Computed values

DFT (r2SCAN) run on Mg4RhPd (space group P4/mmm) finished: E_form = -0.47 eV/atom
DFT-PBEsol run on tetragonal TaRh2 (space group No. 141) finished: E_form = -0.60 eV/atom
r2SCAN+rVV10 run on trigonal CePuPBr2 (space group No. 156) finished: E_form = -1.84 eV/atom
DFT (r2SCAN) run on tetragonal TiPd12Sn3 (space group No. 123) finished: E_form = -0.54 eV/atom
SCAN run on tetragonal Ga4N2AsSb (space group No. 115) (remark: doubtful: it includes the strain energy of another functional's geometry) finished: E_form = 0.01 eV/atom
mBEEF run on hexagonal YSiGe (space group No. 191), 4/4 SL (remark: doubtful: it includes the strain energy of another functional's geometry) finished: E_form = -0.45 eV/atom
DFT (r2SCAN) run on tetragonal LaScRu (space group No. 129) finished: E_form = -0.40 eV/atom
PBEsol+D3(BJ) run on SrMg6Al2 (space group P4/mmm) finished: E_form = -0.05 eV/atom
optB86b-vdW run on cubic nickel(II) chromite finished: E_form = -1.74 eV/atom; vs expt.: formation enthalpy = -1375.7 kJ/mol (cubic, 298 K)
DFT (r2SCAN) run on tetragonal Y2Ru5Ga9 (space group No. 139) finished: E_form = -0.57 eV/atom
DFT (r2SCAN) run on tetragonal carbon dioxide (space group No. 136), initialized in the P42/mnm phase (remark: doubtful: it includes the strain energy of another functional's geometry) finished: E_form = -1.35 eV/atom
DFT (r2SCAN) run on monoclinic CoGa6O (space group No. 14) finished: E_form = -0.46 eV/atom
r2SCAN+D3(BJ) run on orthorhombic VOBr3 (space group No. 39) finished: E_form = -1.43 eV/atom
r2SCAN+SOC run on tetragonal Y3Pd2Cu (space group No. 123) finished: E_form = -0.69 eV/atom
DFT (LDA) run on KTP-type KTA finished: E_form = -2.43 eV/atom
r2SCAN+U run on rhombohedral Ba2NiTcO6 (space group No. 166) finished: E_form = -2.29 eV/atom